First-principles data

Zr5GaSb3 (P63/mcm) | r2SCAN | conventional cell volume (18 atoms) 380.2 Å³
MgAgZn2 (P4/mmm) | r2SCAN | cell volume V 64.69 Å³ | number of atoms in the cell 4
Zr2SiC (P63/mmc) | LDA | conventional cell volume 124.6 Å³ | number of atoms in the cell 8 | volume per atom 15.58 Å³
ZnCrF6 (R-3) | PBEsol | cell volume V (hexagonal axes, Z = 3) 290.9 Å³
orthorhombic TbCoO3 | r2SCAN+U | unit cell volume 206.0 Å³ | number of formula units Z 4
SnSi3O8 (C2) | rigid-ion Morse (force field) | conventional cell volume 354.6 Å³ | number of atoms in the cell 24
Sr4Ru7P8 (P42/mmc) | SCAN | volume of the conventional unit cell (38 atoms) 711.7 Å³ | volume per atom 18.73 Å³
La3CuGeSe7 (P63) | optB88-vdW | unit-cell volume 622.1 Å³ | number of formula units Z 2
Ga4SnSb2Se (I-42m) | PBEsol | unit cell volume 441.6 Å³ | number of formula units Z 2
RbCdCl2Br (P4/mmm) | CAM-B3LYP | cell volume (Z = 1) 152.8 Å³ | volume per atom 30.55 Å³
Mn2VF6 (P42/mnm) | r2SCAN+U | cell volume (18 atoms) 233.6 Å³
CaNi2B2 (C2/c) | PBEsol | volume of the conventional unit cell (20 atoms) 238.4 Å³